[r²SCAN] La₂ScNi₃Ge₄ (lanthanum scandium nickel germanide) in P4̄m2: mean Bader basin volume V_Bader of La = 21.3 Å^3, mean Bader basin volume V_Bader of Sc = 11.6 Å^3, mean Bader basin volume V_Bader of Ni = 16.1 Å^3, mean Bader basin volume V_Bader of Ge = 20.9 Å^3
[r²SCAN] intermetallic Co₃IrPt₄ in Pmma: mean Bader basin volume V_Bader of Co = 10.0 Å^3, mean Bader basin volume V_Bader of Ir = 15.2 Å^3, mean Bader basin volume V_Bader of Pt = 16.4 Å^3
[r²SCAN] SrCa₂Te₃O₉ in P2₁: mean Bader basin volume V_Bader of Sr = 16.5 Å^3, mean Bader basin volume V_Bader of Ca = 12.2 Å^3, mean Bader basin volume V_Bader of Te = 24.5 Å^3, mean Bader basin volume V_Bader of O = 16.8 Å^3
[r²SCAN] intermetallic Zr₂MnAl in P4/mmm: mean Bader basin volume V_Bader of Zr = 17.8 Å^3, mean Bader basin volume V_Bader of Mn = 19.6 Å^3, mean Bader basin volume V_Bader of Al = 21.4 Å^3
[r²SCAN] Zr₂NbSi₂ (zirconium niobium silicide) in P4/mbm: mean Bader basin volume V_Bader of Zr = 14.6 Å^3, mean Bader basin volume V_Bader of Nb = 19.3 Å^3, mean Bader basin volume V_Bader of Si = 20.1 Å^3
[r2SCAN+U] Ag₂Cu₂F₅ (silver copper fluoride) in Imma: mean Bader basin volume V_Bader of Ag = 17.6 Å^3, mean Bader basin volume V_Bader of Cu = 10.4 Å^3, mean Bader basin volume V_Bader of F = 11.7 Å^3
[r²SCAN] AgIO4 in I41/a: mean Bader basin volume V_Bader of Ag = 17.5 Å^3, mean Bader basin volume V_Bader of I = 11.5 Å^3, mean Bader basin volume V_Bader of O = 14.1 Å^3
[r²SCAN] intermetallic Zr₆Ru₇Ga₁₆ in Fm3̄m: mean Bader basin volume V_Bader of Zr = 15.5 Å^3, mean Bader basin volume V_Bader of Ru = 19.1 Å^3, mean Bader basin volume V_Bader of Ga = 15.1 Å^3
[r2SCAN+U] Mn₃O₂F₄ in P1̄: mean Bader basin volume V_Bader of Mn = 8.7 Å^3, mean Bader basin volume V_Bader of O = 13.6 Å^3, mean Bader basin volume V_Bader of F = 12.8 Å^3
[r²SCAN] Hf3Pd12Cu in P4/mmm: mean Bader basin volume V_Bader of Hf = 12.3 Å^3, mean Bader basin volume V_Bader of Pd = 16.5 Å^3, mean Bader basin volume V_Bader of Cu = 12.0 Å^3
[r2SCAN+rVV10] C₈H₄O₄Sn in C2: mean Bader basin volume V_Bader of Sn = 22.2 Å^3, mean Bader basin volume V_Bader of H = 6.7 Å^3, mean Bader basin volume V_Bader of C = 9.0 Å^3, mean Bader basin volume V_Bader of O = 15.5 Å^3
[r²SCAN] Ti₂PtAs₂ (titanium platinum arsenide) in P6₃/mmc: mean Bader basin volume V_Bader of Ti = 11.2 Å^3, mean Bader basin volume V_Bader of Pt = 20.2 Å^3, mean Bader basin volume V_Bader of As = 21.6 Å^3
[r²SCAN] YBO₂Te in Cmc2₁: mean Bader basin volume V_Bader of Y = 14.8 Å^3, mean Bader basin volume V_Bader of B = 1.7 Å^3, mean Bader basin volume V_Bader of O = 16.5 Å^3, mean Bader basin volume V_Bader of Te = 49.4 Å^3
[r²SCAN] intermetallic LaMgSn₂ in I4̄2m: mean Bader basin volume V_Bader of La = 24.6 Å^3, mean Bader basin volume V_Bader of Mg = 9.1 Å^3, mean Bader basin volume V_Bader of Sn = 38.1 Å^3
[r2SCAN+rVV10] C22H18O6 in C2: mean Bader basin volume V_Bader of C = 9.5 Å^3, mean Bader basin volume V_Bader of H = 6.0 Å^3, mean Bader basin volume V_Bader of O = 15.8 Å^3
[r²SCAN] AgCdRhF₆ (silver cadmium rhodium fluoride) in P4₂nm: mean Bader basin volume V_Bader of Ag = 18.9 Å^3, mean Bader basin volume V_Bader of Cd = 15.1 Å^3, mean Bader basin volume V_Bader of Rh = 12.3 Å^3, mean Bader basin volume V_Bader of F = 14.2 Å^3
[r²SCAN] Ca5Ni9P7 in P-6: mean Bader basin volume V_Bader of Ca = 12.7 Å^3, mean Bader basin volume V_Bader of Ni = 13.0 Å^3, mean Bader basin volume V_Bader of P = 20.4 Å^3
[r2SCAN+rVV10] AuTe₂Br in Cm: mean Bader basin volume V_Bader of Au = 24.5 Å^3, mean Bader basin volume V_Bader of Te = 30.4 Å^3, mean Bader basin volume V_Bader of Br = 33.9 Å^3
[r²SCAN] Sc2RuIn2 in I4/mmm: mean Bader basin volume V_Bader of Sc = 11.7 Å^3, mean Bader basin volume V_Bader of Ru = 25.5 Å^3, mean Bader basin volume V_Bader of In = 27.2 Å^3
[r2SCAN+U] MnOF in Imma: mean Bader basin volume V_Bader of Mn = 8.2 Å^3, mean Bader basin volume V_Bader of O = 14.8 Å^3, mean Bader basin volume V_Bader of F = 14.4 Å^3
[r²SCAN] Sr3Ge5 in Cmcm: mean Bader basin volume V_Bader of Sr = 20.2 Å^3, mean Bader basin volume V_Bader of Ge = 29.1 Å^3
[r²SCAN] K4GeO4 in P21/c: mean Bader basin volume V_Bader of K = 20.5 Å^3, mean Bader basin volume V_Bader of Ge = 8.5 Å^3, mean Bader basin volume V_Bader of O = 18.8 Å^3
[r²SCAN] ZrRhIn5 in P4/mmm: mean Bader basin volume V_Bader of Zr = 17.5 Å^3, mean Bader basin volume V_Bader of Rh = 20.7 Å^3, mean Bader basin volume V_Bader of In = 22.7 Å^3
[r²SCAN] intermetallic ScRhPd₂ in P4/mmm: mean Bader basin volume V_Bader of Sc = 9.6 Å^3, mean Bader basin volume V_Bader of Rh = 17.6 Å^3, mean Bader basin volume V_Bader of Pd = 17.1 Å^3